| Compound | Symmetry | Functional | Calculated Eg [eV] |
|---|---|---|---|
| NiCrF₆ | No. 163 | r²SCAN+U | 0.98 |